Simulation summary

Crystal	Space group	Theory	Result
Ni2In3V3O14	P31m	PBE+U	conventional cell volume 322.7 Å³; number of atoms in the cell 22; volume per atom 14.67 Å³
NiAgAl2	Fm-3m	DFT (LDA)	conventional cell volume 212.8 Å³; number of atoms in the cell 16; volume per atom 13.30 Å³
L12 Mn<sub>3</sub>Ir	Pm-3m	DFT-r2SCAN	conventional cell volume (Z = 1) 55.88 Å³; volume per atom 13.97 Å³
ZnTaN2	P4/mmm	DFT-PBEsol	conventional cell volume 40.57 Å³; number of atoms in the cell 4